Calculated properties

| Compound | Space group | Theory | Remark | Enthalpy of mixing ΔH_mix from the Cmcm end members ScGa and ScAl [meV atom⁻¹] |
|---|---|---|---|---|
| orthorhombic GaAlSc2 | Amm2, #38 | DFT (PBEsol) | doubtful: the cell and its end members may not have kept one structure | 7.868 |